- PuP$_4$O$_{12}$ in P$\bar{1}$, triclinic: r²SCAN shifted to the HSE06 gap refractive index n for 589 nm light polarised at 38° to the c axis 1.67, refractive index for 589 nm light polarised at an angle of 4° to the a-axis 1.73, 589 nm refractive index along an indicatrix axis inclined at 11° to b 1.74
- C30H24O4P2 in P-1: r²SCAN+rVV10 shifted to the HSE06 gap refractive index n for 589 nm light polarised at 30° to the c axis 1.78, refractive index for 589 nm light polarised at an angle of 9° to the a-axis 1.81, 589 nm refractive index along an indicatrix axis inclined at 30° to b 1.88
- InMnAc$_2$O$_6$ in C2/m, monoclinic: r²SCAN+U shifted to the HSE06 gap refractive index for 589 nm light polarised at an angle of 55° to the a-axis 2.13, b-axis refractive index at 589 nm 2.18, refractive index n for 589 nm light polarised at 22° to the c axis 2.24
- TiMgF$_5$ in C2/c, monoclinic: r²SCAN+U shifted to the HSE06 gap refractive index n for 589 nm light polarised at 3° to the c axis 1.45, b-axis refractive index at 589 nm 1.48, n(589 nm) nearly ⊥ bc 1.50
- UGaBr$_5$ in C2/c, monoclinic: r²SCAN+U shifted to the HSE06 gap refractive index n for 589 nm light polarised at 10° to the c axis 1.93, b-axis refractive index at 589 nm 2.04, n(589 nm) nearly ⊥ bc 2.10
- SrF$_2$ in P$\bar{6}$2m, hexagonal: r²SCAN shifted to the HSE06 gap n(E ⊥ c) at 589 nm 1.52, index of refraction along c at a wavelength of 589 nm 1.51; vs experiment: SrF2 (Fm-3m): refractive index = 1.43 (single crystal, at 1064 nm), refractive index = 1.44
- Ge$_3$PO$_4$F$_3$ in P1, triclinic: r²SCAN shifted to the HSE06 gap refractive index for 589 nm light polarised at an angle of 43° to the a-axis 1.73, 589 nm refractive index along an indicatrix axis inclined at 54° to b 1.74, 589 nm refractive index along an indicatrix axis inclined at 39° to b 1.77
- BaCa2S3 in P-3m1: r²SCAN+rVV10 shifted to the HSE06 gap n(E ⊥ c) at 589 nm 2.23, index of refraction along c at a wavelength of 589 nm 2.25